First-principles data

compound & space group & system & method & result \\
\hline
zircon-type hafnium orthosilicate & #141 & interstitial gold ($\mathrm{Au_{i}}$) diffusion, singly positive & r²SCAN & migration barrier along [0 0 1] 0.19 eV; E$_m$ (3D, upper bound) 2.57 eV \\
tetragonal Lu$_3$Ru$_2$Pd & #123 & - & r²SCAN & shortest Lu–Ru distance 2.83 Å; shortest Lu–Pd distance 2.95 Å \\